Simulation summary

compound	space group	system	functional	remark	cell volume per atom [Å^3/atom]
Mg-Ag-Zn-Hg compound Mg2AgZn2Hg	C2/m	-	BEEF-vdW	-	19.6
NaGa2I3	I4/mmm	-	r2SCAN+rVV10	-	34.0
potassium tantalum niobium oxide K2TaNbO6	R3m	2/2 SL	PET-OMAD-S+D3(BJ) (machine-learned potential)	doubtful	12.5
Ba-Sr-Bi compound BaSrBi	F-43m	-	r2SCAN+rVV10	-	44.9
Al2In2P3As	P3m1	-	LDA	-	23.0
La-Ir-Al compound LaIr2Al3	Cmcm	-	r2SCAN	-	18.5
CsLi2AsBr6	R-3	-	r2SCAN+SOC	-	34.5
Mg-Pd-Cd compound MgPd2Cd3	P6/mmm	-	PBEsol	-	19.6
bismuth magnesium manganese oxide BiMg30MnO32	P4/mmm	-	r2SCAN+U	-	9.7
Ca2YSbO6	Fm-3m	-	r2SCAN	-	14.0
Cs2CaSnO4	P2/m	-	SevenNet-l3i5 (machine-learned potential)	-	18.1
cesium lead fluoride Cs2PbF6	Fm-3m	-	LDA	-	19.6